Simulation summary

crystal & symmetry & method & result \\
\hline
Sr3FeMoO7 & I4mm & r²SCAN+U & unit cell volume (24 atoms) 323.8 Å³; volume per atom 13.49 Å³ \\
Cu$_{2}$NiI$_{4}$ & I$\bar{4}$2m & PBEsol & unit cell volume 393.1 Å³; number of atoms in the cell 14; volume per atom 28.08 Å³ \\
Si$_{2}$GeC & P$\bar{4}$m2 & revPBE & unit cell volume (4 atoms) 61.77 Å³; volume per atom 15.44 Å³ \\
K$_{2}$As$_{2}$SnS$_{6}$ & P$\bar{3}$ & PBE & unit cell volume (11 atoms) 298.4 Å³ \\
TmCr4C4 & P42/n & PBE & unit cell volume (Z = 2) 182.7 Å³; volume per atom 10.15 Å³ \\
HfTiNiSi$_{2}$ & Pmc2$_{1}$ & r²SCAN & unit cell volume (Z = 2) 146.4 Å³ \\
Pd3P & Pnma & PBEsol & unit cell volume 228.3 Å³; number of formula units Z 4; volume per atom 14.27 Å³ \\
Pt$_{2}$Al$_{3}$ & P$\bar{3}$m1 & PBEsol & unit cell volume (5 atoms) 79.32 Å³; volume per atom 15.86 Å³ \\
Sn$_{5}$CdO$_{6}$ & P4mm & r²SCAN+D3(BJ) & unit cell volume (12 atoms) 205.3 Å³; volume per atom 17.11 Å³ \\
HfZrN$_{2}$O & I4mm & HSE06 & unit cell volume 173.5 Å³; number of formula units Z 2; volume per atom 17.35 Å³ \\
HgZn$_{3}$S$_{3}$Te & R3m & PBEsol & unit cell volume (hexagonal axes) 540.5 Å³; number of formula units Z 3; volume per atom 22.52 Å³ \\
WMoSe2S2 & P-6m2 & r²SCAN+rVV10 & unit cell volume (6 atoms) 116.1 Å³ \\
strontium iodide & Pnnm & vdW-DF3-opt2 & unit cell volume 273.1 Å³; number of atoms in the cell 6 \\
Pb$_{2}$IrO$_{6}$ & Pnnm & r²SCAN & unit cell volume 256.3 Å³; number of atoms in the cell 18 \\
V$_{3}$Se$_{4}$Te$_{2}$ & P$\bar{6}$m2 & r²SCAN+D3(BJ) & unit cell volume 204.2 Å³; number of formula units Z 1 \\
In$_{3}$GaSe$_{4}$ & R3m & HSE06+D3(BJ) & unit cell volume (hexagonal axes) 646.7 Å³; number of formula units Z 3 \\
SrGeBr6 & Fm-3m & rev-vdW-DF2 & unit cell volume 1355 Å³; number of formula units Z 4; volume per atom 42.33 Å³ \\
CrPt7 & P-1 & PBEsol & unit cell volume 117.3 Å³; number of atoms in the cell 8 \\
Ti$_{3}$Sb & Pm$\bar{3}$m & rev-vdW-DF2 & unit cell volume 70.23 Å³; number of formula units Z 1 \\
Ca$_{3}$W$_{2}$O$_{9}$ & R$\bar{3}$m & r²SCAN+D3(BJ)-ATM & unit cell volume (hexagonal axes, 42 atoms) 498.7 Å³; volume per atom 11.87 Å³ \\
tin & Imma & PET-MAD-S 1.6 (machine-learned potential) & unit cell volume 109.9 Å³; number of atoms in the cell 4 \\
fcc scandium dihydride & - & r²SCAN & unit cell volume 107.9 Å³; number of atoms in the cell 12; volume per atom 8.990 Å³ \\
LaBi$_{3}$Ge$_{3}$Se$_{9}$S$_{3}$ & R3c & r²SCAN & unit cell volume (hexagonal axes, 114 atoms) 2986 Å³; volume per atom 26.19 Å³ \\
Co$_{8}$N & Fm$\bar{3}$m & r²SCAN & unit cell volume (Z = 4) 369.1 Å³; volume per atom 10.25 Å³ \\